Calculated properties

When AgAl4Zn5 (C2/m) is calculated with r2SCAN meta-GGA, the Ag 4d projected DOS at the Fermi level (states/eV per Ag atom) is 0.063, the Zn 3d projected DOS at the Fermi level (states/eV per Zn atom) is 0.011 and the Al 3p projected DOS at the Fermi level (states/eV per Al atom) is 0.26. When Au3Ta5 (P4/mmm) is calculated with EAM (force field) (remark: doubtful: it relaxed to a cell whose proportions differ from the given one's by over 8%), the lowest optical-branch frequency at the BZ center (negative for an imaginary mode) is 22.07 cm⁻¹. When GeNiO2 (P4/nmm) is calculated with r²SCAN+rVV10, the volume is 12.3 Å³ per atom. When AgClS (Cm) is calculated with r²SCAN+rVV10, the effective electron mass at 24° to the ab-plane normal is 0.39 m0, the [10−1]-direction electron mass is 0.48 m0 and the effective mass of electrons along the crystallographic b axis is 16 m0. When Al4P6S18 (C2) is calculated with r²SCAN+rVV10 (remark: without LO-TO splitting), the highest phonon wavenumber at q = 0 (without LO–TO splitting) is 638 cm⁻¹. When the 119Sn nuclear gamma resonance (NGR) spectrum of In3Sn (P4/mmm) is calculated with r2SCAN meta-GGA, the δ(Sn) relative to CaSnO3 or SnO2 is 2.84 mm/s, the quadrupolar splitting for Sn is 0.20 mm/s, the principal component of the electric field gradient at the tin site is -2.38 ×10²¹ V/m² and the electric field gradient asymmetry η at the tin nucleus is 0.00. We ran r2SCAN meta-GGA on Ga on Zn's site next to N on O's site in wurtzite ZnO (P63mc) and found that its E(+1/0) - E_VBM is -0.09 eV. When Cl6Cs2MnSr (Fm-3m) is calculated with HSE06 hybrid DFT, the theoretical electronic band gap is 5.75 eV.